First-principles data

At the band alignment in G0W0 (on r²SCAN's bands) level, CdAlSbSe(11-20) surface (No. 160) shows a surface G₀W₀ ionisation potential (IP) of 5.93 eV and a depth of the G0W0 conduction band minimum below the vacuum level at the most stable surface of 4.45 eV.